Computed values

AuF<sub>2</sub> in Cmce by r2SCAN+rVV10 => constant-volume heat capacity at 50 K 22.8 J/(mol K), constant-volume heat capacity at 100 K 41.7 J/(mol K), constant-volume heat capacity at 200 K 60.3 J/(mol K), constant-volume heat capacity at 298 K 67.2 J/(mol K), constant-volume heat capacity at 600 K 72.6 J/(mol K), constant-volume heat capacity at 1000 K 74.1 J/(mol K)
Ca<sub>3</sub>Mg<sub>2</sub>Zn in P4/mmm by DFT (r2SCAN) => distance to the convex hull 24 meV atom⁻¹, cohesive energy (E<sub>coh</sub>) 1.98 eV per atom, DOS at the Fermi level 0.72 per eV per atom, γ<sub>band</sub> 10.20 mJ/(mol K²), crystal density 2.24 g/cm³